First-principles data

HfPbO$_4$ in P-4m2, No. 115 / PW91 / cell volume: 76.10 Å³ / number of formula units Z: 1
HfTi3O8 in R-3m / DFT-PBEsol / unit cell volume (hexagonal axes, 36 atoms): 342.2 Å³